Simulation summary

KAuTe (Pmma, #51) by r²SCAN+rVV10 => unit cell volume (6 atoms) 196.9 Å³
Mg2HgZnS4 (R3m, #160) by PET-MAD-S 1.6+D3(BJ) (machine-learned potential) => unit cell volume (hexagonal axes) 536.7 Å³, number of formula units Z 3
BaCd2Sb (P4mm, #99) by r²SCAN+D3(BJ) => unit cell volume 128.9 Å³, number of formula units Z 1
GeSi2N4 (Pm) by DFT (PBE) => unit cell volume 158.2 Å³, number of atoms in the cell 14
Li3Mg3Al2Si (P-62m) by DFT (r2SCAN) => unit cell volume 162.4 Å³, number of formula units Z 1, volume per atom 18.04 Å³
SrPtCuZn (R3m, #160) by PET-OMAD-S (machine-learned potential) => unit cell volume (hexagonal axes, Z = 3) 251.7 Å³
RbSbS3 (P21, #4) by r²SCAN+rVV10 => unit cell volume 293.3 Å³, number of atoms in the cell 10
trinickel tellurate (R3, #146) by optB86b-vdW => unit cell volume (hexagonal axes, 30 atoms) 312.9 Å³